Computed values

| Formula | Symmetry | System | Method | Remark | Result |
|---|---|---|---|---|---|
| Cu3Sc3SiGe2 | P31m | substitutional Zn impurity at the Cu site, on 1 of 9 sublattice sites | mBEEF | doubtful: it includes the strain energy of another functional's geometry | ΔE_sub 0.3 eV |
| Mg2LaAs2 | P-3m1 | - | LDA | - | D(E) averaged from about 0.2 eV below to about 0.2 eV above EF 0.371 states/eV per atom |
| InMg2AgSe4 | I-42m | indium–magnesium anti-site defect pair, charge: 0 | r2SCAN+rVV10 | - | swap energy ΔE_swap for two nearby atoms 0.30 eV |
| Al2CS | P-3m1 | - | r²SCAN | - | volume 16 Å³/atom |
| Ca11Al14O32 | C2 | - | r2SCAN shifted to the HSE06 gap | - | long-wavelength refractive index 1.58; high-frequency dielectric constant 2.49; refractive index n (λ = 589 nm) 1.60; Δn(λ → ∞) 0.004; 589 nm birefringence 0.004; Vd 52 |
| SnTiTe4 | P2/m | - | r2SCAN+rVV10 | - | formation energy per atom -0.5 eV atom⁻¹ |
| GaNbZr | P4/nmm | neutral Ga-on-Zr antisite, 24-atom simulation cell, with respect to the elemental phases | HSE06 | doubtful: it includes the strain energy of another functional's geometry | formation enthalpy 1.8 eV |
| ZnTi | P4/mmm | (1 0 1) surface plane, film thickness 18.0 Å | MS-B86bl | doubtful: it includes the strain energy of another functional's geometry | specific surface energy 1.9 J/m2 |
| luzonite-type In3GaAs4 | P-43m | Mg on In's site, in the growth that favours it most | r2SCAN+rVV10 with HSE06 band edges | - | defect formation energy with EF halfway between the VBM and CBM 0.56 eV |
| Ga2Cu4Zr3 | C2/m | - | r²SCAN | - | DOS at the Fermi level 0.60 per eV per atom |
| Np2NiCsS4 | Cmcm | - | r²SCAN | - | electric field gradient (EFG) Vzz at cesium nuclei 6.11 ×10²¹ V/m²; asymmetry parameter of the electric field gradient at Cs 0.90; absolute value of eQV_zz/h at the cesium nucleus 0.506 MHz; Cs NQR frequency ν_NQR (highest line) 0.099 MHz; electric field gradient (EFG) Vzz at nickel nuclei -3.56 ×10²¹ V/m²; asymmetry parameter of the electric field gradient at Ni 0.44 |
| InCu3Y4 | R-3m | - | r²SCAN | - | reflectance at 450 nm 40 %; reflectance at 550 nm 41 %; reflectance at 633 nm 45 %; reflectance at 650 nm 46 % |